Calculated properties

Within r²SCAN+rVV10, tetragonal NbGa₃(101) on cubic BaSe(100) is found to have a d_min (film–substrate) of 2.47 Å and an interfacial dipole energy of 1.45 eV.
vanadium manganese ruthenium silicide (VMnRu₄Si₂) [R3̄m, No. 166] was studied in r2SCAN, where its absolute value of the nuclear quadrupole coupling constant of manganese equals 0.591 MHz, its highest Mn NQR frequency equals 0.177 MHz, its Vzz at the Si nucleus equals 0.17 ×10²¹ V/m² and its ηQ(Si) equals 0.00.
Rb2Cu3NpF12 [C2] was studied in r²SCAN+rVV10, where its electron band mass equals 6.30 mₑ.
ZrGaAl [Pnma] was studied in r2SCAN, where its avg. Im ε_inter for λ from 800 to 2500 nm equals 37.